Calculated properties

Task: estimate the HSEsol result for Ba3SeO6 (space group No. 12).
Answer: magnetic moment 0.00 μB/formula unit